Calculated properties

Formula & Method & Energy depth of the (+/−) defect level [eV] & Correlation energy (U) [eV] & Defect photoionization energy [eV] \\
\hline
C in Al17Ga28In3N48 & r²SCAN (Freysoldt) & -0.0584 & 0.535 & 0.969 \\